First-principles data

CrB-type vanadium monoboride (Cmcm), interchange of one B atom and one V atom, charge: 0 / r2SCAN meta-GGA (remark: ends as another defect, in which an exchanged atom lies far from the site that it was given) / total energy change on exchanging the positions of two nearby atoms 8.14 eV
Ba3CaRhO6 (R-3c), Ba and Ca on each other's sites, charge: 0 / r2SCAN meta-GGA / total energy change on exchanging the positions of two nearby atoms 2.12 eV
Rh3TmC (Pm-3m), interchange of one Rh atom and one Tm atom, charge: 0 / r2SCAN meta-GGA (remark: ends as another defect, in which an exchanged atom lies far from the site that it was given) / total energy change on exchanging the positions of two nearby atoms 4.88 eV
TaPNCl7 (P21/c), interchange of one Cl atom and one N atom, charge: 0 / r2SCAN+rVV10 / total energy change on exchanging the positions of two nearby atoms 3.17 eV
ScTaO4 (scandium orthotantalate) (Pnc2), interchange of one Sc atom and one Ta atom, charge: 0 / r2SCAN meta-GGA / total energy change on exchanging the positions of two nearby atoms 0.50 eV
Ag3PSe4 (Pmn21), interchange of one P atom and one Se atom, charge: 0 / r2SCAN meta-GGA / total energy change on exchanging the positions of two nearby atoms 2.83 eV
Y4Ru3Au (P4/mmm), Au and Ru on each other's sites, charge: 0 / r2SCAN meta-GGA / total energy change on exchanging the positions of two nearby atoms -0.13 eV
EuPdP (P63/mmc), Eu and Pd on each other's sites, charge: 0 / r2SCAN meta-GGA / total energy change on exchanging the positions of two nearby atoms 4.50 eV
YP5O14 (C2/c), O and P on each other's sites, charge: 0 / r2SCAN meta-GGA (remark: ends as another defect, in which an exchanged atom lies far from the site that it was given) / total energy change on exchanging the positions of two nearby atoms 9.15 eV
Sr2SnO4 (distrontium stannate) (P42/ncm), interchange of one Sn atom and one Sr atom, charge: 0 / r2SCAN meta-GGA / total energy change on exchanging the positions of two nearby atoms 4.30 eV
BiLuO4 (C2/c), interchange of one Bi atom and one Lu atom, charge: 0 / r2SCAN meta-GGA / total energy change on exchanging the positions of two nearby atoms 1.28 eV
MgBa2P2 (Cmc21), interchange of one Ba atom and one Mg atom, charge: 0 / r2SCAN+rVV10 / total energy change on exchanging the positions of two nearby atoms 1.98 eV
Cu4Hf3Ge2 (P-62m), interchange of one Cu atom and one Ge atom, charge: 0 / r2SCAN meta-GGA / total energy change on exchanging the positions of two nearby atoms 1.10 eV
Ni3B (trinickel boride) (Pnma), interchange of one B atom and one Ni atom, charge: 0 / r2SCAN meta-GGA / total energy change on exchanging the positions of two nearby atoms 2.95 eV
AgNbO(SeO3)2 (Cmcm), Ag and Nb on each other's sites, charge: 0 / r2SCAN+rVV10 (remark: ends as another defect, in which an exchanged atom lies far from the site that it was given) / total energy change on exchanging the positions of two nearby atoms 2.93 eV